First-principles data

We ran r2SCAN+rVV10 on GeAsS (P-1) and found that its conventional cell volume (6 atoms) is 145.1 Å³.
We ran DFT (r2SCAN) on NiNbO4 (C2/m) and found that its conventional cell volume (24 atoms) is 288.7 Å³.
When Cs2Rb2AgAuP2 (C2, monoclinic) is calculated with hybrid DFT (HSE06), the conventional cell volume is 541.1 Å³, the number of formula units Z is 2 and the volume per atom is 33.82 Å³.
When Y3AlO6 (R3) is calculated with DFT (PBEsol), the conventional cell volume (hexagonal axes) is 373.9 Å³ and the number of formula units Z is 3.
When Na3BeZn2P3 (Cmcm, orthorhombic) is calculated with DFT (r2SCAN), the conventional cell volume (Z = 4) is 679.3 Å³.
We ran PET-OMat-S+D3(BJ) (machine-learned potential) on CuIn2SbSe2 (I-4m2, tetragonal) and found that its conventional cell volume (Z = 2) is 331.9 Å³.
When Ti4CN3 (Pm-3m) is calculated with GFN1-xTB (tight binding), the conventional cell volume is 74.99 Å³ and the number of formula units Z is 1.
When chalcopyrite CuGaSe2 (I-42d) is calculated with MS-B86bl, the conventional cell volume is 355.6 Å³ and the number of atoms in the cell is 16.
When Sn3Ge4Se7 (C2/m, monoclinic) is calculated with DFT (PBE), the conventional cell volume (Z = 2) is 694.4 Å³.
When Ti2O3(SO4) (C2/m, monoclinic) is calculated with r2SCAN+rVV10, the conventional cell volume (Z = 4) is 477.6 Å³.
When AuBi (Cmcm, orthorhombic) is calculated with DFT (PBEsol), the conventional cell volume is 203.5 Å³, the number of formula units Z is 4 and the volume per atom is 25.44 Å³.
We ran SevenNet-l3i5 (machine-learned potential) on Ba2ScGaO4F2 (I4/mmm, tetragonal) and found that its conventional cell volume is 282.5 Å³ and its number of formula units Z is 2.
When CsBi4Te6 (C2/m) is calculated with r2SCAN+rVV10, the conventional cell volume is 3260 Å³ and the number of atoms in the cell is 88.
When Ti2NiAl3 (R-3m, rhombohedral) is calculated with hybrid DFT (HSE06), the conventional cell volume (hexagonal axes) is 263.9 Å³ and the number of formula units Z is 3.
We ran DFT (r2SCAN) on La2CoGaSb (P4/mmm) and found that its conventional cell volume is 128.0 Å³ and its number of formula units Z is 1.
When FeIr3Rh (Cm, monoclinic) is calculated with DFT (PBEsol) (remark: not the ground state), the conventional cell volume (10 atoms) is 134.1 Å³.
We ran r2SCAN+rVV10 on Sc4Sb3Se (R-3m) and found that its conventional cell volume (hexagonal axes) is 572.9 Å³, its number of atoms in the cell is 24 and its volume per atom is 23.87 Å³.
We ran DFT (r2SCAN) on Ba2ZrTiO6 (Fm-3m) and found that its conventional cell volume (40 atoms) is 551.5 Å³ and its volume per atom is 13.79 Å³.
We ran r2SCAN+rVV10 on SnBO2F (C2, monoclinic) and found that its conventional cell volume (20 atoms) is 291.2 Å³.
When WCuAl (Imma, orthorhombic) is calculated with MACE-MPA-0 (machine-learned potential), the conventional cell volume (Z = 4) is 162.9 Å³.
We ran DFT (r2SCAN) on Sc2Ag2Al (Cmmm, orthorhombic) and found that its conventional cell volume (Z = 2) is 193.5 Å³.
When GeTaS4 (P21/m) is calculated with r2SCAN+rVV10, the conventional cell volume is 517.7 Å³ and the number of atoms in the cell is 24.
When Na2PbI4 (Cmmm, orthorhombic) is calculated with DFT (r2SCAN), the conventional cell volume (Z = 2) is 547.7 Å³.
When Na2LiCrH6 (Fm-3m, cubic) is calculated with DFT (r2SCAN), the conventional cell volume is 390.8 Å³, the number of atoms in the cell is 40 and the volume per atom is 9.770 Å³.
When Ag2CdGeCl6 (R3) is calculated with r2SCAN+rVV10, the conventional cell volume (hexagonal axes, Z = 3) is 713.4 Å³.
When rutile TiO2 (P42/mnm) is calculated with SevenNet-l3i5 (machine-learned potential), the conventional cell volume is 64.21 Å³ and the number of formula units Z is 2.
When CdMnSeTe (Cm) is calculated with DFT (PBEsol), the conventional cell volume is 698.1 Å³ and the number of atoms in the cell is 24.
When ZrTe3 (P21/m, monoclinic) is calculated with r2SCAN+rVV10, the conventional cell volume (8 atoms) is 236.7 Å³.
When TiHf2NbC4 (C2/m, monoclinic) is calculated with DFT (r2SCAN), the conventional cell volume is 185.3 Å³ and the number of atoms in the cell is 16.
We ran DFT (PBEsol) on TaNbWMo3 (P21/m, monoclinic) and found that its conventional cell volume is 192.6 Å³ and its number of formula units Z is 2.
We ran PET-OMat-S (machine-learned potential) on CaY3 (P-6m2, hexagonal) and found that its conventional cell volume (Z = 1) is 138.1 Å³.
We ran DFT-LDA on Cd2SSe (P3m1, trigonal) and found that its conventional cell volume is 102.6 Å³, its number of formula units Z is 1 and its volume per atom is 25.66 Å³.